Simulation summary

cubic MoC by DFT (r2SCAN) -> net moment per formula unit 0.00 μB
CrP2O7 (P21) by DFT (r2SCAN) -> net moment per formula unit 2.0 μB
CoBi2O6 (P-31m) by DFT-PBEsol (remark: doubtful: two programs disagree under PBEsol; other calculations of this phase find no net moment) -> net moment per formula unit 2.81 μB
KBiTeO6 (P312) by DFT (r2SCAN) -> net moment per formula unit 0.00 μB
orthorhombic MnPd3Ge2 (Pnma, #62) by DFT (r2SCAN) -> net moment per formula unit 3.97 μB
tetragonal Co2AlRu3Cu2 (I4mm, #107) by optB86b-vdW (remark: another spin order may be lower) -> net moment per formula unit 2.64 μB
B27 FeB by r2SCAN+rVV10 (remark: in its own antiferromagnetic order) -> net moment per formula unit 0.00 μB
orthorhombic Ga2GeO4(OH)2 (Pna21, #33) by DFT (r2SCAN) -> net moment per formula unit 0.00 μB
hexagonal LaRhPt3B (P6/mmm, #191) by DFT (r2SCAN) (remark: the magnetic order is undecided) -> net moment per formula unit 0.19 μB
tetragonal LaPdSi3 (I4mm, #107) by DFT (r2SCAN) -> net moment per formula unit 0.00 μB
monoclinic TaMnFe2Co4As4 (Pm, #6) by DFT (r2SCAN) (remark: another spin order may be lower) -> net moment per formula unit 11.91 μB
hexagonal Fe2(SeO3)3 (P63/m, #176) by optB86b-vdW (remark: in its own antiferromagnetic order) -> net moment per formula unit 0.00 μB
Fe2Ga3Al5 (Cm) by DFT (r2SCAN) -> net moment per formula unit 0.00 μB
monoclinic Pt5AsSe3 (P21, #4) by DFT (r2SCAN) -> net moment per formula unit 0.00 μB
rhombohedral SrMg2Mo3O12 (R-3c, #167) by r2SCAN+U -> net moment per formula unit 0.00 μB
LiInRh4O8 (F-43m) by DFT (r2SCAN) -> net moment per formula unit 0.00 μB